Computed values

| Crystal | Symmetry | Functional | Remark | Result | measured |
|---|---|---|---|---|---|
| monoclinic LiLu₂CuSe₄ | P2/m | r2SCAN+rVV10 | - | density 6.98 g/cm³; energy above competing phases 4 meV/atom; cohesive energy 4.84 eV/atom | - |
| monoclinic ZrMoO₄ | P2/c | r2SCAN+rVV10 | - | density 5.84 g/cm³; energy above competing phases 151 meV/atom; cohesive energy 6.72 eV/atom | - |
| La3PtI3 | I4132 | r2SCAN+rVV10 | - | density 6.56 g/cm³; energy above competing phases -22 meV/atom; cohesive energy 4.81 eV/atom; states at Fermi level 0.71 per eV per atom | - |
| amorphous aluminum germanium boron oxide (Ge/(Al+Ge+B) = 0.39, B/(Al+Ge+B) = 0.16) | - | r2SCAN+rVV10 | a learned potential made the glass | density 3.544 g/cm³; Young's modulus 89.545 GPa; mean coordination of the cations 4.221; mean bond length 1.743 Å; formation energy -2.438 eV/atom | - |
| orthorhombic NdPd₃H₄ | P2₁2₁2 | r2SCAN+rVV10 | - | density 8.98 g/cm³; energy above competing phases 10 meV/atom; states at Fermi level 0.03 per eV per atom | - |
| γ-NaAlO₂ | - | r2SCAN | - | density 2.75 g/cm³; energy above competing phases -103 meV/atom | NaAlO2 (β, Pna21): density = 2.693 g/cm³ |
| amorphous ZTO (Sn:Zn = 69:31) | - | r2SCAN+rVV10 | a learned potential made the glass | density 6.309 g/cm³; Young's modulus 118.132 GPa; mean coordination of the cations 5.416; mean bond length 2.048 Å; formation energy -1.709 eV/atom | - |
| orthorhombic BiMg₂O₂(PO₄) | Cmcm | r2SCAN+rVV10 | - | density 5.25 g/cm³; energy above competing phases -2 meV/atom; cohesive energy 5.22 eV/atom | - |
| amorphous Ge31Ga11Se48Te10 | - | r2SCAN+rVV10 | a learned potential made the glass | density 4.751 g/cm³; Young's modulus 25.729 GPa; mean coordination 2.920; mean bond length 2.483 Å; formation energy -0.247 eV/atom | - |
| MoZn4In7Sn4Sb15Cl | P1 | r2SCAN+rVV10 | - | density 5.70 g/cm³; cohesive energy 2.86 eV/atom | - |
| tetragonal CdFeCl₄ | P-42c | r2SCAN+U+rVV10 | - | density 3.18 g/cm³; energy above competing phases 110 meV/atom | - |
| monoclinic ScMnInBi₃ | P2 | r2SCAN+rVV10 | - | density 9.17 g/cm³; energy above competing phases 145 meV/atom; cohesive energy 3.17 eV/atom; states at Fermi level 0.60 per eV per atom | - |
| monoclinic Ti₃WN₆ | C2/m | r2SCAN | - | density 4.95 g/cm³; cohesive energy 6.32 eV/atom; states at Fermi level 0.19 per eV per atom | - |
| tetragonal SrPbSe₂ | P4/mmm | r2SCAN | - | density 6.215 g/cm³; mean distance to the nearest neighbour 3.113 Å; lattice constant a 4.402 Å; lattice constant c 6.242 Å; mean distance from the Pb site to its 6 nearest neighbours 3.116 Å | - |
| BiTe | P-3m1 | r2SCAN+D4 | - | density 7.92 g/cm³; energy above competing phases 4 meV/atom; states at Fermi level 0.02 per eV per atom | density = 8.23 g/cm³ (tsumoite, calculated from X-ray cell) |
| tetragonal BaAgTe₂S₄ | I-42m | r2SCAN+rVV10 | - | density 5.22 g/cm³ | - |
| Ta2Mo2O11 | R-3m | r2SCAN+D4 | - | density 5.23 g/cm³; energy above competing phases 1 meV/atom | - |
| tetragonal Mn₂Pd₂B | P4/mmm | r2SCAN | - | density 8.13 g/cm³; energy above competing phases 394 meV/atom; cohesive energy 4.26 eV/atom; states at Fermi level 0.55 per eV per atom | - |
| amorphous Te-Ga-Se (17 at.% Ga and 6 at.% Se, balance Te) | - | r2SCAN+rVV10 | a learned potential made the glass | density 5.494 g/cm³; Young's modulus 22.1 GPa; mean coordination 2.64; mean bond length 2.718 Å; formation energy -0.0836 eV/atom | - |
| Pb4CdSnSe6 | P-3m1 | HSE06 | - | density 7.614 g/cm³; mean distance to the nearest neighbour 3.010 Å; lattice constant a 4.289 Å; lattice constant c 21.00 Å; mean distance from the Se site to its 6 nearest neighbours 3.034 Å | - |
| amorphous Ge30As5Se65 | - | r2SCAN+rVV10 | a learned potential made the glass | density 4.154 g/cm³; Young's modulus 15.873 GPa; mean coordination 2.653; mean bond length 2.386 Å; formation energy -0.178 eV/atom | - |
| cubic ZrTi₂Nb | Fm-3m | r2SCAN | - | density 6.04 g/cm³; energy above competing phases 82 meV/atom; cohesive energy 5.29 eV/atom; states at Fermi level 1.15 per eV per atom | - |
| monoclinic V₄CTe₅ | C2/m | r2SCAN+rVV10 | - | density 6.69 g/cm³ | - |
| A15 Nb₃Ga | Pm-3n | PBEsol | - | density 8.61 g/cm³; energy above competing phases 44 meV/atom; states at Fermi level 1.64 per eV per atom | - |